DFT results

DFT (LDA) gives Ca2MgTe3 [Immm, No. 71] a bulk modulus of 48 GPa.
DFT-r2SCAN gives ZrPdSn [Pnma, No. 62] a reflectance (450 nm) of 49 %, a reflectance (550 nm) of 49 %, a reflectance (633 nm) of 50 % and a reflectance (650 nm) of 51 %.